Calculated properties

Mg$_{2}$ZnAs$_{2}$ in P3m1
functional: r²SCAN
conventional cell volume (5 atoms): 100.2 Å³

HfNbNi2 in R3m
functional: r²SCAN
conventional cell volume (hexagonal axes): 877.8 Å³
number of formula units Z: 15

Ru$_{3}$CuAl$_{8}$ in C2/m
functional: MACE-MPA-0 (machine-learned potential)
conventional cell volume (Z = 2): 334.2 Å³
volume per atom: 13.92 Å³

Zr2SSeTe2 in P3m1
functional: rVV10
conventional cell volume (6 atoms): 168.5 Å³

Cu6GaAl in Fm-3m
functional: r²SCAN
conventional cell volume (32 atoms): 386.6 Å³

TaAs (tantalum arsenide) in Cmcm
functional: PET-OMAD-S (machine-learned potential)
conventional cell volume: 401.2 Å³
number of formula units Z: 12
volume per atom: 16.71 Å³

CePuBr$_{5}$ in P2$_{1}$/m
functional: r2SCAN+rVV10
conventional cell volume (14 atoms): 441.1 Å³

Al$_{2}$Cu in P-3m1
functional: PBE
conventional cell volume: 44.34 Å³
number of formula units Z: 1

TlHgOF$_{3}$ in P4/nmm
functional: PBE
conventional cell volume (Z = 2): 175.4 Å³

Zn8SeTe7 in R3m
functional: r²SCAN
conventional cell volume (hexagonal axes, 48 atoms): 1335 Å³

TiNb$_{2}$C$_{2}$ in Immm
functional: BEEF-vdW
conventional cell volume: 129.2 Å³
number of atoms in the cell: 10

HfTa$_{2}$Nb$_{3}$C$_{6}$ in P4/mmm
functional: HSE06
conventional cell volume: 134.8 Å³
number of formula units Z: 1

ZrPt2SSe5 in P3m1
functional: LDA
conventional cell volume: 183.4 Å³
number of formula units Z: 1
volume per atom: 20.38 Å³

RbGeF$_{2}$Cl in P2$_{1}$/m
functional: PET-MAD-S 1.6 (machine-learned potential)
conventional cell volume (10 atoms): 241.4 Å³

KErO$_{2}$ in R-3m
functional: r²SCAN
conventional cell volume (hexagonal axes, Z = 3): 186.5 Å³

In$_{2}$O$_{2}$ClBr in Pmm2
functional: LDA
conventional cell volume: 117.6 Å³
number of atoms in the cell: 6
volume per atom: 19.59 Å³

TiFe in R-3m
functional: PET-OMat-S (machine-learned potential)
conventional cell volume (hexagonal axes): 77.31 Å³
number of atoms in the cell: 6
volume per atom: 12.88 Å³

Sr2TiRuO6 in Fm-3m
functional: AM05
conventional cell volume (40 atoms): 475.6 Å³

MgCd$_{2}$Nd in Fm-3m
functional: PBEsol
conventional cell volume: 378.9 Å³
number of atoms in the cell: 16

Cr$_{4}$Fe in C2/m
functional: r²SCAN
conventional cell volume: 124.4 Å³
number of formula units Z: 2

Ti5Cd2 in C2/m
functional: PET-OMat-S (machine-learned potential)
conventional cell volume (14 atoms): 253.8 Å³

Y$_{4}$In$_{3}$GaSe$_{2}$ in Pm
functional: HSE06
conventional cell volume: 249.4 Å³
number of atoms in the cell: 10

Nb$_{3}$Ir in Pm-3n
functional: r²SCAN
conventional cell volume: 136.6 Å³
number of atoms in the cell: 8
volume per atom: 17.07 Å³

BaHOAt in C2/m
functional: r²SCAN
conventional cell volume (16 atoms): 465.0 Å³
volume per atom: 29.06 Å³

Ti$_{3}$Ru$_{2}$O$_{11}$ in C2/c
functional: r²SCAN
conventional cell volume (64 atoms): 672.0 Å³

LuB3O6 in Cc
functional: PBE
conventional cell volume: 336.0 Å³
number of formula units Z: 4
volume per atom: 8.400 Å³

Ga3AsN2 in Cmc21
functional: LDA
conventional cell volume (Z = 4): 338.3 Å³

BaCaMgWN4 in P-1
functional: r²SCAN
conventional cell volume (32 atoms): 503.4 Å³

CoIr in P63/mmc
functional: PBE
remark: not the ground state
conventional cell volume (Z = 2): 51.71 Å³

Na$_{5}$Li$_{2}$P$_{5}$O$_{16}$ in C2/c
functional: r2SCAN+rVV10
conventional cell volume (112 atoms): 1373 Å³

FeScAlCrTe$_{6}$ in Cm
functional: r2SCAN+rVV10
conventional cell volume (20 atoms): 584.2 Å³

SrMnAl$_{6}$ in P4/mmm
functional: r²SCAN
conventional cell volume: 160.9 Å³
number of atoms in the cell: 8
volume per atom: 20.11 Å³